## rock-salt GeC (Fm3̄m)
revPBE results
remark: doubtful: it includes the strain energy of another functional's geometry
ΔE (vs. Cm phase): 500.7 meV atom⁻¹